Computed values

β-W-type Nb3In, neutral missing Nb atom (V_Nb), Nb-rich growth conditions by DFT (r2SCAN) (remark: Another defect let the crystal relax to a form that is 4 meV per atom lower, so the crystal may be unstable, though in a metal so small a gain may come from the sampling of k-points) → unrelaxed defect formation energy 2.07 eV, ΔM_tot 0.0 μB
LaYCu2O2Te2 (P4mm, #99), neutral missing Cu atom (V_Cu), Cu-rich growth conditions by DFT (r2SCAN) → unrelaxed defect formation energy -0.12 eV